Computed values

With r²SCAN with HSE06 band edges, we obtain for C on O's site in MgO2 (Pa-3) (in equilibrium with the phases into which the crystal would decompose) a formation energy with the Fermi level at midgap of 3.95 eV.

With r²SCAN with HSE06 band edges, we obtain for Cu on Ga's site in CuGa3As2Se2 (P-4m2) (site 1d at 0 0 0.5, in the growth that favours it most) (remark: further charges may be stable) a formation energy with the Fermi level at midgap of 0.58 eV.

With r²SCAN with HSE06 band edges, we obtain for C on O's site in SrGeO3 (P-1) (site 2i at 0.31 0.63 0.67, in the growth that favours it most) (remark: further charges may be stable) a formation energy with the Fermi level at midgap of 3.79 eV.

With r²SCAN with HSE06 band edges, we obtain for hydrogen at an interstitial site (Hᵢ) in Na₂Cu₄S₃ (sodium copper sulfide) (C2/m, #12) (in the growth that favours it most) a formation energy with the Fermi level at midgap of 1.42 eV.

With r²SCAN with HSE06 band edges, we obtain for an oxygen-site vacancy (VO) in LaY₃O₆ (lanthanum yttrium oxide) (C2, #5) (site 4c at 0.11 0.4 0.7, in the growth that favours it most) (remark: further charges may be stable) a formation energy with the Fermi level at midgap of -1.12 eV.

With r²SCAN with HSE06 band edges, we obtain for Lu vacancy in NaLuS2 (R-3m) (in the growth that favours it most) (remark: further charges may be stable) a formation energy with the Fermi level at midgap of 1.71 eV.

Calculations on S on Se's site in Mg2ZnSe2S (Cmc21) (in the growth that favours it most) with r²SCAN with HSE06 band edges yield a formation energy with the Fermi level at midgap of 0.13 eV.

With r²SCAN with HSE06 band edges, we obtain for a silicon-for-boron substitution (SiB) in Ag₂GaBO₄ (I4̄, #82) (in equilibrium with the phases into which the crystal would decompose) (remark: further charges may be stable) a formation energy with the Fermi level at midgap of 0.10 eV.

With r²SCAN+rVV10 with HSE06 band edges, we obtain for a barium-for-potassium substitution (BaK) in β-KBiS₂ (in the growth that favours it most) a formation energy with the Fermi level at midgap of -0.22 eV.

With r²SCAN with HSE06 band edges, we obtain for an aluminum-for-magnesium substitution (AlMg) in γ-Mg₂GeO₄ (in the growth that favours it most) (remark: further charges may be stable) a formation energy with the Fermi level at midgap of -0.56 eV.

Calculations on a selenium-site vacancy (VSe) in Ag₂CdSnSe₂S₂ (Fmm2, #42) (in the growth that favours it most) with r²SCAN+rVV10 with HSE06 band edges (remark: further charges may be stable) yield a formation energy with the Fermi level at midgap of 1.60 eV.

Calculations on a phosphorus-for-nitrogen substitution (PN) in cubic Hf₃N₄ (in equilibrium with the phases into which the crystal would decompose) with r²SCAN with HSE06 band edges yield a formation energy with the Fermi level at midgap of 6.09 eV.